Calculated properties

YAlSe3 (R3m) was studied in r2SCAN+rVV10, where its conventional cell volume (hexagonal axes, 15 atoms) equals 370.5 Å³ and its volume per atom equals 24.70 Å³.
BaO$_{6}$SrZr$_{2}$ (P$\bar{6}$m2) was studied in rigid-ion Morse (force field), where its conventional cell volume (30 atoms) equals 460.9 Å³.
Within PET-MAD-S 1.6 (machine-learned potential), B$_{3}$N$_{4}$Sc (P3m1) is found to have a conventional cell volume (8 atoms) of 62.07 Å³.
Within DFT (PBE), Ge$_{3}$Mo$_{10}$Si$_{3}$ (Fmm2) is found to have a conventional cell volume of 946.5 Å³ and a number of formula units Z of 4.
AlBa$_{2}$Ge$_{2}$Sr (Ibam) was studied in DFT (r2SCAN), where its conventional cell volume equals 798.2 Å³ and its number of atoms in the cell equals 24.
Cd$_{3}$S$_{4}$Zn (P$\bar{4}$3m) was studied in SevenNet-0 (machine-learned potential), where its conventional cell volume equals 197.2 Å³ and its number of formula units Z equals 1.
Within DFT (r2SCAN), LaSSe (I4/mmm) is found to have a conventional cell volume (Z = 4) of 290.6 Å³ and a volume per atom of 24.22 Å³.
F$_{3}$Mn (C2/c) was studied in r2SCAN+U, where its conventional cell volume equals 202.4 Å³, its number of formula units Z equals 4 and its volume per atom equals 12.65 Å³.
IrOTi$_{3}$ (Cmcm) was studied in DFT (r2SCAN), where its conventional cell volume equals 268.4 Å³, its number of formula units Z equals 4 and its volume per atom equals 13.42 Å³.
Within r2SCAN+U, O$_{7}$P$_{2}$U (Pna2$_{1}$) is found to have a conventional cell volume (Z = 8) of 1054 Å³ and a volume per atom of 13.18 Å³.
Within DFT (r2SCAN), AsO$_{4}$Ta (Cmc2$_{1}$) is found to have a conventional cell volume of 313.5 Å³ and a number of formula units Z of 4.
Within r2SCAN+D3(BJ), MoSeTe (Pnma) is found to have a conventional cell volume (12 atoms) of 279.4 Å³ and a volume per atom of 23.28 Å³.
Within DFT (r2SCAN), Cu$_{2}$Pt$_{2}$S$_{3}$Te (I4/mmm) is found to have a conventional cell volume of 266.6 Å³ and a number of formula units Z of 2.
Within DFT (r2SCAN), In$_{2}$Pt$_{3}$ (P6$_{3}$/mmc) is found to have a conventional cell volume (Z = 4) of 377.2 Å³.
Mg$_{4}$O$_{8}$SnTi (F$\bar{4}$3m) was studied in DFT (PBEsol), where its conventional cell volume (Z = 4) equals 610.6 Å³ and its volume per atom equals 10.90 Å³.
Within DFT (PBEsol), InAl3O6 (Cm) is found to have a conventional cell volume (20 atoms) of 200.3 Å³ and a volume per atom of 10.02 Å³.
SnTe$_{4}$Zr (Cmc2$_{1}$) was studied in vdW-DF3-opt2, where its conventional cell volume (24 atoms) equals 752.2 Å³.
Within DFT (PBEsol), O$_{6}$Sr$_{2}$TiZr (Amm2) is found to have a conventional cell volume of 263.5 Å³, a number of formula units Z of 2 and a volume per atom of 13.18 Å³.
Within r2SCAN+rVV10, C$_{20}$H$_{20}$MnN$_{6}$O$_{10}$ (P$\bar{1}$) is found to have a conventional cell volume (57 atoms) of 535.2 Å³.
MnAgBr2 (R3m) was studied in DFT (PBEsol), where its conventional cell volume (hexagonal axes) equals 293.3 Å³ and its number of formula units Z equals 3.
Within DFT (PBEsol), AuInO (Cmme) is found to have a conventional cell volume (Z = 4) of 236.4 Å³.
Within DFT (PBE), MoPt2-type Pt$_{2}$V (Immm) is found to have a conventional cell volume of 88.20 Å³ and a number of atoms in the cell of 6.
Ga$_{3}$Ta (I4/mmm) was studied in DFT (PBEsol), where its conventional cell volume (8 atoms) equals 123.2 Å³.
Within MACE-MPA-0 (machine-learned potential), Zn7Sb (P-6m2) is found to have a conventional cell volume (Z = 1) of 141.6 Å³.
Within DFT (r2SCAN), CeGa$_{3}$Pd$_{2}$ (P6/mmm) is found to have a conventional cell volume (6 atoms) of 107.6 Å³.
Within DFT (PBEsol), Pd$_{8}$SSi (P$\bar{4}$) is found to have a conventional cell volume (10 atoms) of 144.4 Å³ and a volume per atom of 14.44 Å³.
Within DFT (PBEsol), Zr4InCdC2 (P-6m2) is found to have a conventional cell volume (Z = 1) of 143.2 Å³.
Within LAK, AgIr (P4/mmm) (remark: doubtful) is found to have a conventional cell volume of 34.65 Å³ and a number of formula units Z of 1.
SSe$_{3}$Sn$_{4}$ (Pm) was studied in hybrid DFT (HSE06), where its conventional cell volume equals 218.0 Å³ and its number of formula units Z equals 1.
Within Stillinger-Weber (force field), CdHg4Se2STe2 (Cm) is found to have a conventional cell volume of 591.8 Å³ and a number of formula units Z of 2.
TaN (P63/mmc) was studied in DFT (PBE), where its conventional cell volume equals 42.93 Å³ and its number of atoms in the cell equals 4.
Nb$_{3}$Ti$_{5}$ (P4/mmm) was studied in PET-OMAD-S (machine-learned potential), where its conventional cell volume (Z = 1) equals 134.1 Å³ and its volume per atom equals 16.77 Å³.